Calculated properties

With HSE06, we obtain for In3AsSb2 [P3m1] a formation energy per atom of -0.25 eV/atom.